According to TASK, tetragonal GdCuOSe (P4/nmm) (remark: other calculations of this phase find no net moment) has a total magnetization of 7.0 μB per formula unit.
According to r²SCAN+rVV10, monoclinic CeCl2F6 (C2/m) has a magnetic moment of 0.00 μB/formula unit.
According to HSE06+D3, AuRuF7 (P21/c) has a magnetic moment per formula unit of 0.00 μB.
At the PBE level, MgTiCu2 (P4/mmm) shows a magnetic moment of 0.47 μB/formula unit.
According to r²SCAN+U, orthorhombic iron scandium oxide (FeSc3O6) (Ibca) has a magnetic moment per formula unit of 0.00 μB.
According to r²SCAN+rVV10, trigonal intermetallic CsLa3Eu2 (P-3m1) has a total spin moment of 0.00 μB/formula unit.
At the r2SCAN level, orthorhombic perovskite scandium orthoaluminate shows a magnetic moment per formula unit of 0.00 μB.
According to r²SCAN+rVV10, monoclinic NaCdBS3 (Cc) has a net moment of 0.00 μB/formula unit.